rhombohedral Th$_{2}$Ni$_{3}$S$_{2}$ [R$\bar{3}$m] by r2SCAN -> unit cell volume (hexagonal axes) 432.6 Å³, number of formula units Z 3, volume per atom 20.60 Å³
monoclinic InGa$_{2}$AlSb$_{4}$ [Cm] by PBEsol -> unit cell volume 483.7 Å³, number of atoms in the cell 16, volume per atom 30.23 Å³
tetragonal ZrAuIn [P4$_{2}$/mmc] by r2SCAN -> unit cell volume (Z = 2) 140.6 Å³
orthorhombic LiMg$_{2}$AlS$_{4}$ [Pmn2$_{1}$] by PBE -> unit cell volume (Z = 2) 347.5 Å³